{"formula": "RbKMnCl4", "sg": "P21/m", "xc": "r2SCAN+U+rVV10", "mean Rb Bader volume [Å^3]": 28.3, "mean K Bader volume [Å^3]": 21.3, "mean Mn Bader volume [Å^3]": 13.6, "mean Cl Bader volume [Å^3]": 36.1}
{"formula": "Sc₄GaBiN", "sg": "Cmcm, orthorhombic", "xc": "r2SCAN meta-GGA", "mean Sc Bader volume [Å^3]": 12.2, "mean Ga Bader volume [Å^3]": 36.3, "mean Bi Bader volume [Å^3]": 40.2, "mean N Bader volume [Å^3]": 14.1}
{"formula": "Sc3GaAl", "sg": "Cmcm", "xc": "r2SCAN meta-GGA", "mean Ga Bader volume [Å^3]": 27.4, "mean Al Bader volume [Å^3]": 27.8}
{"formula": "SrAg₃Au", "sg": "I4mm, tetragonal", "xc": "r2SCAN meta-GGA", "mean Sr Bader volume [Å^3]": 19.6, "mean Ag Bader volume [Å^3]": 22.5, "mean Au Bader volume [Å^3]": 27.4}
{"formula": "Sr₅Ge₂As", "sg": "I4/mcm, tetragonal", "xc": "r2SCAN meta-GGA", "mean Sr Bader volume [Å^3]": 23.0, "mean Ge Bader volume [Å^3]": 41.0, "mean As Bader volume [Å^3]": 51.1}
{"formula": "Sc₆CP₃", "sg": "P2₁/c, monoclinic", "xc": "r2SCAN meta-GGA", "mean Sc Bader volume [Å^3]": 12.1, "mean C Bader volume [Å^3]": 20.1, "mean P Bader volume [Å^3]": 29.7}
{"formula": "Pd3Au2Ga8", "sg": "Cmmm", "xc": "r2SCAN meta-GGA", "mean Pd Bader volume [Å^3]": 18.4, "mean Au Bader volume [Å^3]": 23.6, "mean Ga Bader volume [Å^3]": 15.3}
{"formula": "Li₂CoRh₂O₆", "sg": "C2/m, monoclinic", "xc": "r2SCAN+U", "mean Li Bader volume [Å^3]": 3.1, "mean Co Bader volume [Å^3]": 7.2, "mean Rh Bader volume [Å^3]": 11.3, "mean O Bader volume [Å^3]": 11.9}